Computed values

Within r2SCAN, Ca3Ag3SbP2 (P-62m) is found to have a cell volume V of 389.3 Å³ and a number of formula units Z of 2.
Within r2SCAN+U+rVV10, WMoCl6 (R3) is found to have a unit-cell volume (hexagonal axes) of 578.4 Å³ and a number of formula units Z of 3.
Within r2SCAN+rVV10, KFePO4 (I-4) is found to have a cell volume of 204.0 Å³, a number of formula units Z of 2 and a volume per atom of 14.57 Å³.
Within r2SCAN, CsPdO6I (P312) is found to have a unit cell volume of 158.2 Å³ and a number of formula units Z of 1.
BaLaTe2 (#166) was studied in r2SCAN, where its cell volume V (hexagonal axes, 12 atoms) equals 460.2 Å³.
alpha-P4S3 was studied in r2SCAN+rVV10, where its unit cell volume equals 1371 Å³ and its number of atoms in the cell equals 56.
MoTa2W2 (#12) was studied in PET-MAD-S 1.6 (machine-learned potential), where its unit cell volume (Z = 2) equals 166.2 Å³.
Within r2SCAN, AgS3SnY (#62) is found to have a conventional cell volume of 579.8 Å³ and a number of formula units Z of 4.